DFT results

Crystal; Symmetry; Theory; Result
Zn2Ge2P3Bi; C2; LDA; cell volume (16 atoms) 343.0 Å³
chromium dinitride; P-6m2, #187; ωB97X; "cell volume 22.84 Å³; number of atoms in the cell 3"
CdInLiSe3; P1, #1; MS-B86bl; cell volume (6 atoms) 168.0 Å³
NbTi2O6; P42/mnm; PBEsol; "cell volume 194.7 Å³; number of atoms in the cell 18"
L11 CuPt; R-3m, #166; CHGNet 0.3.0 (machine-learned potential); cell volume (hexagonal axes, Z = 3) 84.06 Å³
N3NbTaV; P3m1, #156; PET-OMAD-S (machine-learned potential); "cell volume 59.73 Å³; number of atoms in the cell 6"
AsO16P3Sc2V2; Cm, #8; r2SCAN; "cell volume (Z = 2) 550.4 Å³; volume per atom 11.47 Å³"
NbCo2B2; Fmmm; PBEsol; "cell volume 188.9 Å³; number of atoms in the cell 20"
AuCu4Lu; F-43m, #216; r2SCAN; cell volume (24 atoms) 342.9 Å³
Cd5SeTe4; R3m; PBEsol; cell volume (hexagonal axes, 30 atoms) 989.7 Å³
LiSrCo4P4; P4/mmm; PBEsol; cell volume (Z = 1) 139.5 Å³
MgSiSr; Pnma, #62; r2SCAN; "cell volume 303.4 Å³; number of atoms in the cell 12"
NbS6Ti; Pm, #6; r2SCAN; cell volume (8 atoms) 156.3 Å³
In2MgSr3; P4/mmm, #123; PBEsol; "cell volume 198.4 Å³; number of atoms in the cell 6"
wurtzite gallium(III) phosphide; -; PW91; "cell volume (Z = 2) 84.93 Å³; volume per atom 21.23 Å³"
ZnSb2O6; P42/mnm; r2SCAN; "cell volume 203.8 Å³; number of atoms in the cell 18"
As3CsMgZn3; Pmm2, #25; PBEsol; "cell volume 187.0 Å³; number of atoms in the cell 8; volume per atom 23.38 Å³"
CuORb; I4/mmm, #139; PBEsol; "cell volume 514.2 Å³; number of formula units Z 8"
TiPd2; I4/mmm; PBEsol; cell volume (6 atoms) 89.46 Å³
germanium difluoride; Pnma, #62; rev-vdW-DF2; "cell volume 191.4 Å³; number of atoms in the cell 12"
GeTb2Te; R-3m, #166; r2SCAN; "cell volume (hexagonal axes) 334.3 Å³; number of formula units Z 3"
beta-tellurium dioxide; Pbca, #61; r2SCAN; "cell volume 385.7 Å³; number of formula units Z 8"
Hg2SeTe3Zn2; P3m1, #156; LDA; "cell volume 233.3 Å³; number of formula units Z 1; volume per atom 29.16 Å³"
BNTi2; Cmcm, #63; SevenNet-l3i5 (machine-learned potential); cell volume (Z = 4) 161.8 Å³
NdTaO4; P2/c; r2SCAN; cell volume (Z = 2) 159.0 Å³
Ba2F2Te2Zn; P-4m2, #115; LDA; "cell volume 175.1 Å³; number of formula units Z 1"
HgNa2Se2; I4/mmm, #139; r2SCAN; "cell volume 294.7 Å³; number of atoms in the cell 10"
NbTe8W3; Pmm2, #25; r2SCAN+rVV10; "cell volume 313.7 Å³; number of atoms in the cell 12; volume per atom 26.14 Å³"
NiRh3Y2; R-3m, #166; r2SCAN; "cell volume (hexagonal axes) 304.6 Å³; number of atoms in the cell 18"
GaInPSb; I2_12_12_1, #24; PBEsol; cell volume (16 atoms) 428.0 Å³
As2Ga7P3Sb2; R3m, #160; PBEsol; cell volume (hexagonal axes, 42 atoms) 971.6 Å³
HfTa2; P6/mmm, #191; PET-OMat-S (machine-learned potential); "cell volume (Z = 1) 59.67 Å³; volume per atom 19.89 Å³"